Computed values

r2SCAN meta-GGA predicts that Al$_{5}$C$_{3}$N (space group P6$_{3}$mc) (remark: signs depend on the cell's orientation) has an electrons' part of the Pockels coefficient (r33) of 0.21 pm/V, an electrons' part of the Pockels coefficient (r13) of -0.48 pm/V and an electrons' part of the Pockels coefficient (r51) of -0.44 pm/V.